formula, symmetry, case, functional, result
Zn₃Se₂S, "Cc, monoclinic", -, r²SCAN, static k value 9
Cs2NaScCl6 double perovskite, Fm-3m, on the lattice of Cs2NaTbCl6, GGA-PBEsol, Voigt–Reuss–Hill shear modulus 8.92 GPa; Young's modulus E in the Hill approximation 22.09 GPa; C11 27.38 GPa; C12 7.37 GPa; C44 8.26 GPa
Na2Cu(C5O5)2·6H2O, P-1, -, r2SCAN+rVV10, energy separation between the spin-up and spin-down valence band maxima 0.01 eV; spin splitting between the conduction band edges 0.62 eV
CaPb₇Al₁₆Te₃₂, "I422, tetragonal", -, HSEsol, computed band gap 1.6 eV